Computed values

[DFT (r2SCAN)] La2NiIr4Ga3 (space group P-4m2): electrons per atom (filled shells, Ir 5d) = 8.1, band centre from the Fermi level (filled shells, Ir 5d) = -2.53 eV, electrons per atom (filled shells, Ga 4s) = 1.2, band centre from the Fermi level (filled shells, Ga 4s) = -7.16 eV, electrons per atom (filled shells, Ga 4p) = 2.2, band centre from the Fermi level (filled shells, Ga 4p) = -3.38 eV
[r2SCAN + SOC] KBaVO₄ (space group Pnma): valence spin splitting = 0.00 meV, valence spin splitting coefficient α = 0.00 eV Å, conduction spin splitting = 0.00 meV, conduction spin splitting coefficient α = 0.00 eV Å
[DFT (r2SCAN)] Ti5C4O (space group Immm): bulk modulus = 255 GPa
[r2SCAN+rVV10] monolayer WSeS stacked on monolayer MoSeS: binding energy = 17.6 meV/Å², spacing = 3.37 Å, interface dipole = -0.0349 eV
[DFT (r2SCAN)] YScPd (space group Pnma): states at the Fermi level per eV per atom of its element (Y 4d) = 1.18, states at the Fermi level per eV per atom of its element (Sc 3d) = 1.18, states at the Fermi level per eV per atom of its element (Pd 4d) = 0.13
[LAK] europium diselenide (space group I4/mcm): calculated band gap = 0.00 eV
[hybrid DFT (HSE06)] Co₂PtFe₄ (space group I4mm): density of states within about 0.2 eV of the Fermi level = 0.291 states/eV per atom, spin polarisation near the Fermi level = -30.79 %, largest spin moment on one atom = 3.448 μB
[HSE06+D3] CsCl-type thallium bromide: energy of formation = -0.89 eV per atom [lab value: formation enthalpy = -173.2 kJ/mol (298.15 K)]
[r2SCAN+U] Mn₃Cr₂V(PO₄)₆ (space group P1): hole mass (at 11° from [01−1]) = 13 m_e, hole mass (at 9° from [1−1−1]) = 42 m_e
[DFT (r2SCAN)] strontium zinc oxide (space group P3₁21), temperature: 300 K: lattice thermal conductivity = 1.8 W/(m K), isotopically pure lattice thermal conductivity = 1.8 W/(m K), lattice thermal conductivity in 100 nm grains = 1.7 W/(m K), lattice thermal diffusivity = 0.80 mm²/s, isochoric heat capacity = 2.31 MJ/(m³ K), heat capacity weighted anharmonic linewidth percent of frequency = 4.5
[r2SCAN+rVV10 with HSE06 band edges] wurtzite AlSb (space group P63mc), C on Sb's site: transition level above valence band (0/-1) = 0.05 eV, transition level below conduction band (0/-1) = 1.59 eV
[r2SCAN+rVV10] amorphous Hf57Al43 oxynitride with 22% N (remark: a learned potential made the glass; this method failed its lab check; its conductivities tend to be low): Allen-Feldman thermal conductivity (100 K) = 0.365 W/(m K), Allen-Feldman thermal conductivity (150 K) = 0.530 W/(m K), Allen-Feldman thermal conductivity (200 K) = 0.664 W/(m K), Allen-Feldman thermal conductivity (250 K) = 0.765 W/(m K), Allen-Feldman thermal conductivity (400 K) = 0.938 W/(m K), Allen-Feldman thermal conductivity (500 K) = 0.994 W/(m K)
[DFT-LDA] PdTl2Cl6 (space group Fm-3m): mean electron mass = 0.66 electron masses
[hybrid DFT (HSE06)] Rb₂PdRh₂S₄ (space group Fmmm): sizes of the largest moments within atomic spheres (Rh) = 0.70 μB
[DFT (r2SCAN)] KGa(SeO₃)₂ (space group Pnma), temperature: 600 K: median speed (heat carriers along the best direction) = 2.1 km/s, median lifetime (heat carriers along the best direction) = 1.7 ps
[r2SCAN with HSE06 band edges] Pr₄Ga₂O₉ (space group P2₁/c), point defect Pr_Ga, 4e site (0.15, 0.19, 0.62) (remark: further charges may be stable; 4f levels left out): transition level above valence band (0/-2) = 4.69 eV, transition level below conduction band (0/-2) = 0.46 eV